{"formula": "AlF₃", "sg": "No. 214", "xc": "r2SCAN+rVV10", "unit cell volume [Å³]": 489.3, "number of atoms in the cell": 32}
{"formula": "BaO", "sg": "No. 129", "xc": "HSE06+D3", "unit cell volume [Å³]": 81.60, "number of formula units Z": 2}